Computed values

Within GFN1-xTB (tight binding), MoPtSe₄ (P2/m) (remark: doubtful: it relaxed to a cell whose proportions differ from the given one's by over 8%) is found to have a unit cell volume (Z = 1) of 121.5 Å³.